DFT results

crystal, space group, functional, electron density of states mass [m_e], effective density of conduction states at 300 K [per cm³], distance to the next conduction band [eV], hole mass [m_e], hole density of states mass [m_e], effective density of valence states at 300 K [per cm³]
YTaNi2Sn2, Pmn21, r2SCAN, 1.5, 4.6e+19, 0.00, 0.97, 1.6, 5.1e+19